First-principles data

## rubidium palladium hydride (RbPdH<sub>3</sub>) (space group #194)
r²SCAN results
D(E<sub>F</sub>): 0.091 per eV per atom

## BaMgO<sub>7</sub>Te<sub>2</sub> (space group #40), S dopant on an O site, 8c position, (x, y, z) = (0.01, 0.14, 0.69), growth chemical potentials minimizing the defect's E<sub>form</sub>
r²SCAN with HSE06 band edges results
remark: further charges may be stable
formation energy ΔE<sub>f</sub> with the Fermi level at the center of the bandgap: 5.74 eV

## ThCr2Si2-type Co<sub>2</sub>Se<sub>2</sub>Tl
r²SCAN shifted to the HSE06 gap results
refractive index for 589 nm light polarised normal to the c axis: 4.08
real part of the refractive index for E ∥ c at 589 nm: 3.50

## Mg-Pd-Bi compound MgPd<sub>4</sub>Bi (space group #12)
r²SCAN results
reflectivity (450 nm): 51 %
reflectivity (550 nm): 58 %
reflectivity (633 nm): 61 %
reflectivity (650 nm): 62 %

## yttrium palladium zinc oxide (Y<sub>2</sub>PdZnO<sub>6</sub>) (space group #148)
GGA-PBEsol results
heat of formation: -2.3 eV/atom

## BiMg2ZrO6 (space group R3)
HSE results
size of the largest magnetic moment inside any oxygen atomic sphere: 0.19 μB
size of the largest magnetic moment inside any bismuth atomic sphere: 0.12 μB

## As<sub>3</sub>Ge<sub>2</sub>TeY<sub>6</sub> (space group #12)
r²SCAN+rVV10 results
EFG V<sub>zz</sub> (Ge): 7.45 ×10²¹ V/m²
asymmetry parameter η of the Ge EFG tensor: 0.40
magnitude of the Ge quadrupole coupling constant: 35.3 MHz
highest Ge NQR frequency: 5.81 MHz
EFG V<sub>zz</sub> (Te): 2.35 ×10²¹ V/m²
asymmetry parameter η of the Te EFG tensor: 0.33

## LaInGeS4 (space group P21), F on S's site, site 2a at 0.01 0.26 0.78, in the growth that favours it most
r²SCAN+rVV10 with HSE06 band edges results
formation energy ΔE<sub>f</sub> with the Fermi level at the center of the bandgap: 1.07 eV